First-principles data

compound & symmetry & method & unscreened plasma energy of free electrons [eV] & least unscreened plasma energy over polarisations [eV] & lowest plasmon [eV] & plasmonic quality −ε1/ε2 at 633 nm & sunlight absorbed by an opaque piece [%] & daylight through a 10 nm film [%] \\
\hline
La2Pt2Ga & Cmmm, no. 65 & r²SCAN & 3.86 & 3.63 & 12.48 & 0.23 & 45 & 35 \\